{"compound": "Ru5Ta3", "space_group": "No. 55", "method": "r²SCAN", "colour parameter L*": 79, "CIE a*": 0.00, "yellowness (b*)": -3, "CIELAB chroma C*": 3}
{"compound": "Sc2IrCu", "space_group": "P4/mmm", "method": "r²SCAN", "colour parameter L*": 72, "CIE a*": 2, "yellowness (b*)": 8, "CIELAB chroma C*": 8}